orthorhombic RbBeNbO4 (#33); r²SCAN; magnetic moment: 0.00 μB per formula unit
cubic Zr3ON3 (#217); r²SCAN; total spin moment: 0.00 μB/formula unit